Calculated properties

Crystal & Symmetry & Functional & Volume of the unit cell [Å³] & Number of formula units Z & Volume per atom [Å³] \\
\hline
Ni$_{3}$Ru$_{2}$Si$_{10}$ & Immm, no. 71 & PET-OMat-S (machine-learned potential) & 421.9 & 2 & 14.06 \\
TaGaPb$_{4}$O$_{8}$ & Cmmm, no. 65 & DFT (r2SCAN) & 402.2 & 2 & 14.36 \\